First-principles data

| Crystal | Symmetry | Functional | Conventional cell volume (hexagonal axes) [Å³] | Number of formula units Z |
|---|---|---|---|---|
| zinc platinum arsenide (ZnPtAs<sub>2</sub>) | #160 | optB88-vdW | 271.6 | 3 |